First-principles data

orthorhombic UTcC<sub>2</sub> (Pnma, orthorhombic)
functional: r²SCAN
field gradient Vzz (Tc): 8.86 ×10²¹ V/m²
field gradient's asymmetry (Tc): 0.64
quadrupole coupling size (Tc): 27.6 MHz
highest NQR line (Tc): 4.45 MHz

orthorhombic PbCoBr<sub>4</sub> (Cmcm, orthorhombic)
functional: r2SCAN+U+rVV10
field gradient Vzz (Pb): -13.4 ×10²¹ V/m²
field gradient's asymmetry (Pb): 0.64
field gradient Vzz (Co): 3.42 ×10²¹ V/m²
field gradient's asymmetry (Co): 0.15
quadrupole coupling size (Co): 34.8 MHz
highest NQR line (Co): 7.43 MHz

TlI (Cmcm)
functional: r2SCAN+rVV10
field gradient Vzz (Tl): 2.38 ×10²¹ V/m²
field gradient's asymmetry (Tl): 0.67
field gradient Vzz (I): 2.06 ×10²¹ V/m²
field gradient's asymmetry (I): 0.24
quadrupole coupling size (I): 34.3 MHz
highest NQR line (I): 10.2 MHz

monoclinic Ca<sub>2</sub>Co<sub>2</sub>As<sub>2</sub>N (C2/m, monoclinic)
functional: r²SCAN
field gradient Vzz (Ca): -1.00 ×10²¹ V/m²
field gradient's asymmetry (Ca): 0.31
quadrupole coupling size (Ca): 0.989 MHz
highest NQR line (Ca): 0.210 MHz
field gradient Vzz (Co): 3.86 ×10²¹ V/m²
field gradient's asymmetry (Co): 0.97